DFT results

When CoIr2Ga4 in R-3m is calculated with r2SCAN, the gallium 4p occupation number per atom is 2.1 and the DOS-weighted average of E − EF over occupied Ga 4p states is -4.42 eV.

When LaYRh4 in F-43m, no. 216 is calculated with r2SCAN, the rhodium 4d occupation number per atom is 8.3 and the DOS-weighted average of E − EF over occupied Rh 4d states is -2.42 eV.